KGaAs₂O₇ in P-1 / r²SCAN / M_tot per f.u.: 0.00 μ_B
ZnHfO₃ in R-3c / PBE0 / M_tot per f.u.: 0.00 μ_B
Li₂TiCl₆ in P-31m / r²SCAN / M_tot per f.u.: 0.00 μ_B
MgAl2O(BO3)2 in R-3c / HSE / M_tot per f.u.: 0.00 μ_B